Calculated properties

compound, symmetry, theory, ΔHf [eV/atom]
Sc2TiO, "Cmmm, No. 65", DFT-HSE06, -1.4